DFT-r2SCAN run on ZnAu2AgMg in #11 finished: interband ε2 at 3 eV = 6.2, interband ε2 at 5 eV = 3.7
DFT-r2SCAN run on Pt12SrB6 in #166 finished: interband ε2 at 3 eV = 11, interband ε2 at 5 eV = 5.8
DFT-r2SCAN run on GaPd2Sc2 in #71 finished: interband ε2 at 0.5 eV = 38, interband ε2 at 0.75 eV = 34, interband ε2 at 1 eV = 26, interband ε2 at 1.25 eV = 21, interband ε2 at 1.5 eV = 19, interband ε2 at 2 eV = 13
DFT-r2SCAN run on GaInAu2Sr in #119 finished: interband ε2 at 3 eV = 5.5, interband ε2 at 5 eV = 5.3